Calculated properties

Task: estimate the GGA-PBEsol result for titanium(IV) oxide [P6222, #180].
Answer: unit cell volume 177.4 Å³ and number of atoms in the cell 9

Task: estimate the r2SCAN+rVV10 result for NdAsTe [Pnma].
Answer: unit cell volume (12 atoms) 324.2 Å³

Task: estimate the HSE06 result for Cu4Al [Cmmm, #65].
Answer: unit cell volume 141.7 Å³ and number of formula units Z 2

Q: What does r²SCAN give for Rb2SCl4Br2 [I4/mmm]?
A: The unit cell volume is 519.8 Å³, the number of atoms in the cell is 18 and the volume per atom is 28.88 Å³.

Q: What does r²SCAN give for MgCuSe2 [Cm, #8]?
A: The volume of the conventional unit cell (16 atoms) is 371.0 Å³ and the volume per atom is 23.19 Å³.

Task: estimate the GGA-PBE result for Au2In [P63/mmc, #194].
Answer: volume of the conventional unit cell (Z = 2) 118.2 Å³ and volume per atom 19.71 Å³

Task: estimate the r2SCANh result for SrHg7Zn8S16 [P1, #1].
Answer: volume of the conventional unit cell (Z = 1) 734.7 Å³

Task: estimate the GGA-PBEsol result for Li2ZnBr3Cl [Cm, #8].
Answer: volume of the unit cell (14 atoms) 358.5 Å³

Q: What does GGA-PBEsol give for CrO3 [Pm-3m] (remark: not the ground state)?
A: The cell volume (Z = 1) is 31.86 Å³ and the volume per atom is 7.965 Å³.

Task: estimate the GGA-PBE result for LuZrNS [R3m, #160].
Answer: unit-cell volume (hexagonal axes) 375.4 Å³ and number of formula units Z 6

Task: estimate the r2SCAN+D3(BJ)-ATM result for ScCa2BiO6 [R3, #146].
Answer: cell volume (hexagonal axes) 393.4 Å³, number of formula units Z 3 and volume per atom 13.11 Å³

Q: What does r²SCAN give for caesium hexafluoroosmate(V) [F-43m, #216]?
A: The unit cell volume is 763.5 Å³, the number of atoms in the cell is 32 and the volume per atom is 23.86 Å³.

Task: estimate the r2SCAN+D3(BJ)-ATM+SOC result for In4NSbAs2 [Pmm2, #25].
Answer: volume of the unit cell 205.2 Å³ and number of atoms in the cell 8

Q: What does r2SCAN+rVV10 give for BaAu2(SO4)4 [I422, #97]?
A: The conventional cell volume is 723.1 Å³ and the number of formula units Z is 2.

Task: estimate the r²SCAN result for ZrCu4Al [F-43m, #216].
Answer: unit cell volume 330.5 Å³, number of atoms in the cell 24 and volume per atom 13.77 Å³

Q: What does HSE06+D3 give for SiAsS [P2/m, #10]?
A: The unit-cell volume (6 atoms) is 134.3 Å³.

Q: What does PET-OMAD-S (machine-learned potential) give for NiB [Cmcm]?
A: The volume of the unit cell (8 atoms) is 62.82 Å³ and the volume per atom is 7.852 Å³.

Task: estimate the GGA-PBE result for BaSrBi5Sb [P4/mmm].
Answer: unit cell volume (Z = 1) 266.1 Å³ and volume per atom 33.27 Å³

Q: What does r²SCAN give for Sr2Ir12Si7 [P-3, #147]?
A: The unit cell volume is 321.9 Å³ and the number of atoms in the cell is 21.

Q: What does r²SCAN give for Sc2Hf2CuP4 [P-6m2, #187]?
A: The unit cell volume (Z = 1) is 155.3 Å³.

Task: estimate the r²SCAN result for SrNb4O11 [P6322].
Answer: cell volume V (32 atoms) 421.8 Å³

Q: What does PET-OMat-S (machine-learned potential) give for Al2AsSb [R3m]?
A: The unit cell volume (hexagonal axes) is 321.7 Å³, the number of formula units Z is 3 and the volume per atom is 26.81 Å³.

Q: What does GGA-PBEsol give for Sc3Zr3FeSb2 [P-62m, #189]?
A: The volume of the unit cell is 187.8 Å³ and the number of formula units Z is 1.

Task: estimate the SevenNet-0 (machine-learned potential) result for In3GaP4 [Pm].
Answer: unit cell volume 199.1 Å³ and number of formula units Z 1